Calculations on CH₃NH₃SnCl₃ in Pm, no. 6 with HSE06 hybrid DFT yield a calculated Eg^dir of 2.78 eV.